{"formula": "NdAuSb2", "sg": "#129", "xc": "r2SCAN+rVV10", "remark": "4f moments left out", "total spin moment per formula unit [μB]": 0.00}
{"formula": "MoO2", "sg": "#225", "xc": "HISS", "total magnetization per formula unit [Bohr magnetons]": 2.00}
{"formula": "KNaBa2B12Se2", "sg": "C2221", "xc": "r²SCAN", "M_tot [μB per formula unit]": 0.00}
{"formula": "Ba2Si2Te", "sg": "#227", "xc": "r²SCAN", "total spin moment [μB per formula unit]": 0.00}
{"formula": "K2ThWO6", "sg": "Fm-3m", "xc": "r²SCAN", "total magnetization per formula unit [Bohr magnetons]": 0.00}
{"formula": "BaRu2Ga2B", "sg": "#123", "xc": "r²SCAN", "total magnetic moment [μB per formula unit]": 0.00}
{"formula": "FePd2O6", "sg": "P-31m", "xc": "HSE12", "remark": "other calculations of this phase find no net moment", "net magnetic moment [μB/formula unit]": 2.00}
{"formula": "Tb2PbTe", "sg": "R-3m", "xc": "r²SCAN", "remark": "4f moments left out", "net moment [μB/formula unit]": 0.00}
{"formula": "NiAuAg2", "sg": "#160", "xc": "HSE", "remark": "doubtful; another spin order may be lower", "total magnetic moment per formula unit [μB]": 0.99}
{"formula": "Co2RhPt2", "sg": "#139", "xc": "r²SCAN", "total magnetization per formula unit [Bohr magnetons]": 5.96}
{"formula": "CePO4", "sg": "P21/c", "xc": "HSEsol", "magnetic moment [μB/formula unit]": 1.00}
{"formula": "Y2Te3", "sg": "#12", "xc": "r2SCAN+rVV10", "magnetic moment per formula unit [μB]": 0.00}